First-principles data

According to PET-OMat-S (machine-learned potential), titanium monosulfide [P6$_{3}$/mmc] (applied [11-20]–[1-100] shear of +1.5%) has an energy relative to the unstrained cell of 0.793 meV/atom and a shear stress of 1.159 GPa.
At the DFT-r2SCAN level, Al4As3Sb [Pmm2] (+1% biaxial strain in the (001) plane, other dimensions held) shows an energy relative to the unstrained cell of 2.361 meV/atom and a mean in-plane stress, positive in tension of 1.525 GPa.
According to r²SCAN+D3(BJ), Zn$_{6}$Te$_{5}$S [Cm] (+1% equibiaxial strain in (001)) has an energy relative to the unstrained cell of 1.736 meV/atom and a mean in-plane stress, positive in tension of 1.022 GPa.
According to DFT-PBEsol, GaAl$_{6}$P$_{4}$As$_{3}$ [R3m] (+2% equibiaxial strain in (11-20)) has an energy relative to the unstrained cell of 8.626 meV/atom and a mean in-plane stress, positive in tension of 3.173 GPa.
According to r²SCAN+D3(BJ), In$_{3}$Ga$_{2}$P$_{2}$Sb$_{3}$ [C2] (-0.8% equibiaxial strain in (010)) has an energy relative to the unstrained cell of 0.992 meV/atom and a mean in-plane stress, positive in tension of -0.712 GPa.
According to PET-OMAD-S (machine-learned potential), C14 YOs$_{2}$ (+3.6% equibiaxial strain in (0001)) has an energy relative to the unstrained cell of 32.25 meV/atom and a mean in-plane stress, positive in tension of 8.224 GPa.
At the DFT-PBEsol level, Ba$_{3}$Sn$_{5}$ [Cmcm] (+3% equibiaxial strain in (001)) shows an energy relative to the unstrained cell of 12.21 meV/atom and a mean in-plane stress, positive in tension of 1.905 GPa.
At the Stillinger-Weber (force field) level, CdZn$_{4}$Se$_{3}$Te$_{2}$ [Cm] (-0.8% equibiaxial strain in (001)) shows an energy relative to the unstrained cell of 1.144 meV/atom and a mean in-plane stress, positive in tension of -0.884 GPa.
According to DFT-r2SCAN, Ti5Al [Cmmm] (+0.8% biaxial strain in the (001) plane) has an energy relative to the unstrained cell of 0.657 meV/atom and a mean in-plane stress, positive in tension of 1.132 GPa.
According to DFT-r2SCAN, zinc-blende gallium nitride [F-43m] (+2.4% (110) biaxial strain, out-of-plane dimension fixed) has an energy relative to the unstrained cell of 18.81 meV/atom and a mean in-plane stress, positive in tension of 10.49 GPa.
According to GFN1-xTB (tight binding), Si$_{2}$CGe [I-42d] (-2.25% equibiaxial strain in (001)) has an energy relative to the unstrained cell of 9.434 meV/atom and a mean in-plane stress, positive in tension of -4.255 GPa.
According to PET-OMat-S (machine-learned potential), L21 NbCo$_{2}$Al (applied [001]–[110] shear of +4.5%) has an energy relative to the unstrained cell of 9.029 meV/atom and a shear stress of 4.833 GPa.
According to CHGNet 0.3.0+D3(BJ) (machine-learned potential), MgLa$_{2}$TiO$_{6}$ [C2/m] (under uniaxial strain of +2.4% in the [001] direction) has an energy relative to the unstrained cell of 4.163 meV/atom and a uniaxial stress, positive in tension of 4.646 GPa.
According to DFT-r2SCAN, C [Fd-3m] (+1.12% shear strain between [001] and [110]) has an energy relative to the unstrained cell of 1.296 meV/atom and a shear stress of 6.572 GPa.
At the CHGNet 0.3.0 (machine-learned potential) level, Zr$_{3}$MnO [Pm-3m] (under uniaxial strain of -3% in the [110] direction) shows an energy relative to the unstrained cell of 4.786 meV/atom and a uniaxial stress, positive in tension of -2.735 GPa.
At the r²SCAN+rVV10 level, InGeCrF6 [P3] (+1.5% uniaxial strain along [11-20], other dimensions held) (remark: doubtful) shows an energy relative to the unstrained cell of 0.819 meV/atom and a uniaxial stress, positive in tension of 1.087 GPa.
At the DFT (LDA) level, InGaSTe [Pm] (+2% (001) biaxial strain, out-of-plane dimension fixed) shows an energy relative to the unstrained cell of 3.908 meV/atom and a mean in-plane stress, positive in tension of 1.176 GPa.
At the SevenNet-0 (machine-learned potential) level, scheelite-type yttrium orthovanadate [I4$_{1}$/a] (under uniaxial strain of -3% in the [001] direction) shows an energy relative to the unstrained cell of 5.100 meV/atom and a uniaxial stress, positive in tension of -4.469 GPa.
At the DFT-r2SCAN level, BaCaBeSb2 [Cmc21] (+1.6% biaxial strain in the (100) plane) shows an energy relative to the unstrained cell of 3.393 meV/atom and a mean in-plane stress, positive in tension of 1.104 GPa.
At the MACE-MPA-0 (machine-learned potential) level, Na$_{2}$TlNbO$_{4}$ [I-42m] (-3% (001) biaxial strain, out-of-plane dimension fixed) (remark: doubtful: it relaxed to a cell whose proportions differ from the given one's by over 8%) shows an energy relative to the unstrained cell of 11.47 meV/atom and a mean in-plane stress, positive in tension of -3.689 GPa.
According to SevenNet-0 (machine-learned potential), Heusler TiCo$_{2}$Al [Fm-3m] (under uniaxial strain of +3% in the [001] direction) has an energy relative to the unstrained cell of 2.022 meV/atom and a uniaxial stress, positive in tension of 1.723 GPa.
At the PET-OMat-S (machine-learned potential) level, Ca$_{2}$Cd$_{3}$Cu$_{2}$ [C2/m] (+1.6% (001) biaxial strain, out-of-plane dimension fixed) shows an energy relative to the unstrained cell of 3.420 meV/atom and a mean in-plane stress, positive in tension of 1.467 GPa.
According to PET-OMat-S (machine-learned potential), V$_{4}$Co$_{5}$Sb$_{5}$ [I-4] (+2% (100) biaxial strain, out-of-plane dimension fixed) has an energy relative to the unstrained cell of 11.64 meV/atom and a mean in-plane stress, positive in tension of 5.147 GPa.
According to SevenNet-0 (machine-learned potential), TaRhNi4 [F-43m] (-1.5% biaxial strain in the (001) plane) has an energy relative to the unstrained cell of 4.122 meV/atom and a mean in-plane stress, positive in tension of -3.691 GPa.